{"formula": "Ca3Ni2Ge4", "sg": "C2/m", "xc": "DFT (r2SCAN)", "mean imaginary part of the interband dielectric function from 800 to 2500 nm": 20}